First-principles data

- C9H8ClN9O6 (space group P-1, #2): DFT-HSE06 theoretical minimum direct band gap 2.54 eV, theoretical band gap including spin-orbit coupling 2.54 eV
- BaFe2(PO4)2 (space group P1, #1): r2SCAN+U and HSE06 (remark: signs depend on the cell's orientation) e21 coefficient -0.04 C/m2, e22 coefficient -0.03 C/m2, e23 coefficient -0.04 C/m2, e24 coefficient -0.23 C/m2, e25 coefficient -0.03 C/m2, e26 coefficient 0.21 C/m2
- ZrCu2Sn2 (space group I4/mmm, #139): DFT-HSE06 formation energy -0.1 eV atom⁻¹
- K2AcPuTe4 (space group P2/m, #10): r2SCAN+rVV10 me* 15.00 mₑ
- Gd2Fe2I (space group P63/mmc, #194): DFT-r2SCAN lightness (L*) 69, a* -1, b* 0.00, chroma in the CIE L*a*b* colour space 1
- MgFeB4 (space group Cmmm, #65): DFT-r2SCAN ⟨V_Bader⟩(Mg) 4.9 Å3, ⟨V_Bader⟩(Fe) 9.3 Å3, ⟨V_Bader⟩(B) 9.2 Å3
- (001)-oriented Rb2CdO2 surface (space group Pbcn, #60), film 9.4 angstroms in thickness: DFT-r2SCAN average nearest-neighbour interatomic distance 2.367 Å, film thickness measured between the outermost atomic centers 8.825 Å, shortest interatomic distance d_min 2.029 Å
- MnTiSe4 (space group P2/m): r2SCAN+U+rVV10 formation energy -0.8 eV atom⁻¹
- Ti2Ni5Rh (space group Pbam): DFT-r2SCAN principal EFG component Vzz at the Ti site 0.28 ×10²¹ V/m², titanium electric field gradient (EFG) asymmetry parameter 0.18, magnitude of the Ti quadrupole coupling constant 1.66 MHz, highest nuclear quadrupole resonance frequency of titanium 0.354 MHz, principal EFG component Vzz at the Rh site -8.54 ×10²¹ V/m², rhodium electric field gradient (EFG) asymmetry parameter 0.12
- Rb2Te3 (space group Pnma, #62), H interstitial: r2SCAN+rVV10 with HSE06 band edges number of unpaired spins in charge state +1 0.00, number of unpaired spins in charge state 0 1, number of unpaired spins in charge state -1 0.00
- rock-salt KI, r2SCAN+rVV10 optimized structure: G0W0 from PBE theoretical E_gap 6.2 eV [experiment: band gap 6.3 eV]
- FeBeSi2 (space group I-4m2, #119): DFT-r2SCAN volume per atom 11 Å3/atom